DFT results

AlIrSi (#129) by r²SCAN → cell volume 91.08 Å³, number of atoms in the cell 6
NbPb2ScO6 (#25) by GGA-PBE → cell volume V 144.5 Å³, number of atoms in the cell 10, volume per atom 14.45 Å³